With PBEsol, we obtain for CoAl$_4$ [I4/mmm] a cell volume V of 143.1 Å³ and a number of formula units Z of 2.

With PET-MAD-S 1.6 (machine-learned potential), we obtain for GaAlAs$_2$ [P3m1] a cell volume V of 91.57 Å³ and a number of formula units Z of 1.